First-principles data

| formula | space group | functional | heat of formation [eV/atom] |
|---|---|---|---|
| Tl₂Ho₅In(AsO₄)₈ | Pmm2 | r2SCAN+rVV10 | -2.18 |